Computed values

* YMgCu₂ (Amm2): r2SCAN 400–700 nm absorption cross section per volume of a sphere in water in the small-particle limit 23 μm²/μm³, 700–1350 nm absorption cross section per volume of a sphere in water in the small-particle limit 4.4 μm²/μm³